compound, symmetry, system, functional, remark, result
Al4TiO8, C2/m, valence-band holes, r²SCAN + SOC, "The holes are so heavy that they may hop rather than move in bands, which the calculation assumes", thermoelectric power (TEP) at 900 K with doping of 1e+18 per cubic centimetre 846 μV/K; thermoelectric power (TEP) at 900 K with doping of 1e+19 per cubic centimetre 648 μV/K; thermoelectric power (TEP) at 900 K with doping of 1e+20 per cubic centimetre 449 μV/K; thermoelectric power (TEP) at 900 K with doping of 1e+21 per cubic centimetre 252 μV/K
DyCuOSe, P4/nmm, n-type carriers, hybrid DFT (HSE06), -, thermoelectric power (TEP) at 900 K with doping of 1e+18 per cubic centimetre -476 μV/K; thermoelectric power (TEP) at 900 K with doping of 1e+19 per cubic centimetre -283 μV/K; thermoelectric power (TEP) at 900 K with doping of 1e+20 per cubic centimetre -129 μV/K
sodalite-type Sr4Al6O12Se, -, n-type carriers, HSE06 + SOC, -, thermoelectric power (TEP) at 900 K with doping of 1e+18 per cubic centimetre -523 μV/K; thermoelectric power (TEP) at 900 K with doping of 1e+19 per cubic centimetre -327 μV/K; thermoelectric power (TEP) at 900 K with doping of 1e+20 per cubic centimetre -147 μV/K
In2Te5, I4/m, valence-band holes, HSE06 + SOC, -, thermoelectric power (TEP) at 900 K with doping of 1e+18 per cubic centimetre 711 μV/K; thermoelectric power (TEP) at 900 K with doping of 1e+19 per cubic centimetre 515 μV/K; thermoelectric power (TEP) at 900 K with doping of 1e+20 per cubic centimetre 317 μV/K; thermoelectric power (TEP) at 900 K with doping of 1e+21 per cubic centimetre 121 μV/K
BiCuOS, P4/nmm, electrons, HSE06 + SOC, -, thermoelectric power (TEP) at 900 K with doping of 1e+18 per cubic centimetre -500 μV/K; thermoelectric power (TEP) at 900 K with doping of 1e+19 per cubic centimetre -358 μV/K; thermoelectric power (TEP) at 900 K with doping of 1e+20 per cubic centimetre -197 μV/K; thermoelectric power (TEP) at 900 K with doping of 1e+21 per cubic centimetre -96 μV/K
Sr2ZnO3, Pnma, n-type carriers, r²SCAN + SOC, -, thermoelectric power (TEP) at 900 K with doping of 1e+18 per cubic centimetre -502 μV/K; thermoelectric power (TEP) at 900 K with doping of 1e+19 per cubic centimetre -306 μV/K; thermoelectric power (TEP) at 900 K with doping of 1e+20 per cubic centimetre -131 μV/K
CaGa2O4, Pna21, valence-band holes, HSE06 + SOC, "The holes are so heavy that they may hop rather than move in bands, which the calculation assumes", thermoelectric power (TEP) at 900 K with doping of 1e+18 per cubic centimetre 840 μV/K; thermoelectric power (TEP) at 900 K with doping of 1e+19 per cubic centimetre 642 μV/K; thermoelectric power (TEP) at 900 K with doping of 1e+20 per cubic centimetre 443 μV/K; thermoelectric power (TEP) at 900 K with doping of 1e+21 per cubic centimetre 245 μV/K
NaGaCr2O8, C2/m, valence-band holes, HSE06 + SOC, -, thermoelectric power (TEP) at 900 K with doping of 1e+18 per cubic centimetre 791 μV/K; thermoelectric power (TEP) at 900 K with doping of 1e+19 per cubic centimetre 592 μV/K; thermoelectric power (TEP) at 900 K with doping of 1e+20 per cubic centimetre 394 μV/K; thermoelectric power (TEP) at 900 K with doping of 1e+21 per cubic centimetre 197 μV/K
PtIn6Ge2O9, Fm-3m, valence-band holes, r²SCAN + SOC, -, thermoelectric power (TEP) at 900 K with doping of 1e+18 per cubic centimetre 809 μV/K; thermoelectric power (TEP) at 900 K with doping of 1e+19 per cubic centimetre 610 μV/K; thermoelectric power (TEP) at 900 K with doping of 1e+20 per cubic centimetre 412 μV/K; thermoelectric power (TEP) at 900 K with doping of 1e+21 per cubic centimetre 212 μV/K
ZnGaON, Pca21, holes, r²SCAN + SOC, -, thermoelectric power (TEP) at 900 K with doping of 1e+18 per cubic centimetre 757 μV/K; thermoelectric power (TEP) at 900 K with doping of 1e+19 per cubic centimetre 559 μV/K; thermoelectric power (TEP) at 900 K with doping of 1e+20 per cubic centimetre 362 μV/K; thermoelectric power (TEP) at 900 K with doping of 1e+21 per cubic centimetre 178 μV/K
corundum-type Mg4Nb2O9, -, valence-band holes, HSE06 + SOC, -, thermoelectric power (TEP) at 900 K with doping of 1e+18 per cubic centimetre 827 μV/K; thermoelectric power (TEP) at 900 K with doping of 1e+19 per cubic centimetre 629 μV/K; thermoelectric power (TEP) at 900 K with doping of 1e+20 per cubic centimetre 431 μV/K; thermoelectric power (TEP) at 900 K with doping of 1e+21 per cubic centimetre 233 μV/K
ScGaAl2O6, C2/c, valence-band holes, HSE06 + SOC, -, thermoelectric power (TEP) at 900 K with doping of 1e+18 per cubic centimetre 796 μV/K; thermoelectric power (TEP) at 900 K with doping of 1e+19 per cubic centimetre 598 μV/K; thermoelectric power (TEP) at 900 K with doping of 1e+20 per cubic centimetre 400 μV/K; thermoelectric power (TEP) at 900 K with doping of 1e+21 per cubic centimetre 202 μV/K
NaCl-type NdSb, -, n-type carriers, hybrid DFT (HSE06), -, thermoelectric power (TEP) at 900 K with doping of 1e+18 per cubic centimetre -9 μV/K; thermoelectric power (TEP) at 900 K with doping of 1e+19 per cubic centimetre -9 μV/K; thermoelectric power (TEP) at 900 K with doping of 1e+20 per cubic centimetre -12 μV/K; thermoelectric power (TEP) at 900 K with doping of 1e+21 per cubic centimetre -26 μV/K
Bi3InSe6, R3m, n-type carriers, r²SCAN + SOC, "The undoped crystal's own electrons and holes change the coefficient by 10 μV/K or more up to 10¹⁹ per cm³ at 600 K and up to 10¹⁹ at 900 K, and the second set's often at heavier doping and lower temperature too. Those values hang on the gap, and on giving electrons and holes the same relaxation time. r2SCAN usually makes a gap too narrow. HSE06 gives these bands a gap of 0.29 eV", thermoelectric power (TEP) at 900 K with doping of 1e+18 per cubic centimetre -117 μV/K; thermoelectric power (TEP) at 900 K with doping of 1e+19 per cubic centimetre -163 μV/K; thermoelectric power (TEP) at 900 K with doping of 1e+20 per cubic centimetre -106 μV/K
Na2CS3, C2/c, n-type carriers, r²SCAN + SOC, -, thermoelectric power (TEP) at 900 K with doping of 1e+18 per cubic centimetre -689 μV/K; thermoelectric power (TEP) at 900 K with doping of 1e+19 per cubic centimetre -494 μV/K; thermoelectric power (TEP) at 900 K with doping of 1e+20 per cubic centimetre -297 μV/K; thermoelectric power (TEP) at 900 K with doping of 1e+21 per cubic centimetre -117 μV/K
monoclinic Sc2O3, -, n-type carriers, HSE06 + SOC, -, thermoelectric power (TEP) at 900 K with doping of 1e+18 per cubic centimetre -741 μV/K; thermoelectric power (TEP) at 900 K with doping of 1e+19 per cubic centimetre -542 μV/K; thermoelectric power (TEP) at 900 K with doping of 1e+20 per cubic centimetre -347 μV/K; thermoelectric power (TEP) at 900 K with doping of 1e+21 per cubic centimetre -167 μV/K